| Compound | Space group | System | Functional | Remark | Result |
|---|---|---|---|---|---|
| rhombohedral KTbTeSe | R3m | - | HSE06 | 4f levels left out | computed least direct gap 2.95 eV; computed band gap with spin-orbit coupling 1.76 eV; computed least direct gap with spin-orbit coupling 2.83 eV |
| Ti10Ga3As3 | P-62m | - | r2SCAN | - | permittivity at 633 nm (ε1) 2.0; permittivity at 633 nm (ε2) 23 |
| tetragonal K2AgNiBr6 | I4/m | - | r2SCAN+U+rVV10 | - | magnetisation 0.042 T; spin polarisation at Fermi level 100 % |
| triclinic RbAg2ReBr8 | P-1 | - | r2SCAN+rVV10 | - | sizes of spin moments (with spin-orbit coupling, Re) 1.78 μB |
| monoclinic Ba2ZnGeO | P21/m | - | r2SCAN+rVV10 | - | mean Bader charge (Ba) 1.33 e; mean Bader charge (Zn) 0.17 e; mean Bader charge (Ge) -1.43 e; mean Bader charge (O) -1.41 e |
| orthorhombic HfTaC2 | Pmmn | - | r2SCAN | - | resistivity at 300 K 21.3 μΩ cm |
| monoclinic KBaB5O9 | P21/c | - | HSE06 | - | computed band gap 6.65 eV |
| trigonal In6N3PAs2 | P3m1 | - | PET-OMAD-S (machine-learned potential) | - | energy of formation 0.09 eV per atom |
| tetragonal ordered Mg0.5Hg0.5S | P-4m2 | - | r2SCAN | - | shear modulus 17 GPa; Young's modulus 47 GPa |
| trigonal NaBa3Tc2O9 | P-3m1 | - | HSE06 | - | computed least direct gap 0.70 eV |
| NaGd2OsO6 | P21/c | - | r2SCAN shifted to the HSE06 gap | - | refractive index at long wavelengths 2.15; electronic permittivity 4.64; refractive index at 589 nm 2.24; birefringence at long wavelengths 0.055; birefringence at 589 nm 0.052; onset of direct absorption at 1 per μm 2.74 eV |
| ZrCuSiAs-type LaZnAsO | - | O-on-As antisite defect (O_As) | r2SCAN with HSE06 band edges | - | transition level above valence band (+1/-1) 0.78 eV; transition level below conduction band (+1/-1) 0.53 eV |
| rhombohedral perovskite LaCrO3 | - | - | r2SCAN | not the ground state | lowest optical phonon at the zone centre (negative if imaginary) 49.36 cm⁻¹ |
| monoclinic Sr(SCN)2 | C2/c | - | r2SCAN | - | elastic constant (C44) 18.4 GPa; elastic constant (C55) 12.8 GPa; elastic constant (C66) 24.2 GPa; elastic constant (C15) -7.9 GPa; elastic constant (C25) -6.6 GPa; elastic constant (C35) -6.4 GPa |
| wurtzite CdS | P63mc | -2% uniaxial strain along [0001] | PET-OMat-S (machine-learned potential) | - | energy relative to the unstrained cell 2.030 meV/atom; uniaxial stress, positive in tension -1.206 GPa |
| inverse spinel NiGa2O4 | P4122 | - | r2SCAN+U | - | highest phonon frequency 732 cm-1; mean phonon frequency 382 cm-1; Debye temperature of the mean phonon frequency 733 K; widest phonon gap 15 cm-1; zero point energy 71.1 meV/atom; isochoric specific heat at 298 K 0.496 J/(g K) |
| tetragonal La2MgRh4Ga3 | P-4m2 | - | r2SCAN | - | states at the Fermi level per eV per atom of its element (La 5d) 0.54; states at the Fermi level per eV per atom of its element (La 4f) 0.060; states at the Fermi level per eV per atom of its element (Rh 4d) 0.31; states at the Fermi level per eV per atom of its element (Ga 4s) 0.055; states at the Fermi level per eV per atom of its element (Ga 4p) 0.39 |
| monoclinic CaGa2GeO6 | C2/c | - | r2SCAN | - | field gradient Vzz (Ca) 4.00 ×10²¹ V/m²; field gradient's asymmetry (Ca) 0.77; quadrupole coupling size (Ca) 3.94 MHz; highest NQR line (Ca) 0.791 MHz; field gradient Vzz (Ga) -2.45 ×10²¹ V/m²; field gradient's asymmetry (Ga) 0.32 |
| orthorhombic RbRhF5 | Imma | - | r2SCAN | - | nearest neighbours (Rh–F) 1.89 Å; nearest neighbours (Rb–F) 2.81 Å |
| tetragonal W2CuAl5 | P4/mmm | - | r2SCAN | - | resistivity times mean free path along worst axis 81.2 ×10⁻¹⁶ Ω m² |
| monoclinic Li2MoO3(TeO3) | P21/c | - | r2SCAN shifted to the HSE06 gap | - | refractive index at 589 nm (along b) 2.04; refractive index at 589 nm (at 52° from c) 2.14; refractive index at 589 nm (at 17° from a) 2.25 |
| trigonal InGa2Al3Sb6 | P3m1 | -1% equibiaxial strain in (11-20) | PBEsol | doubtful: the gap is so narrow that the bands may be crossed or inverted | computed smallest direct gap 0.034 eV |
| tetragonal LiCuScF6 | P42nm | - | r2SCAN shifted to the HSE06 gap | - | refractive index at long wavelengths 1.47; electronic permittivity 2.17; refractive index at 589 nm 1.48; birefringence at long wavelengths 0.006; birefringence at 589 nm 0.006; Abbe number 86 |
| PtSi3As2 | P1 | - | r2SCAN with HSE06 band edges | - | p type limit above valence band -0.27 eV; n type limit below conduction band -0.11 eV |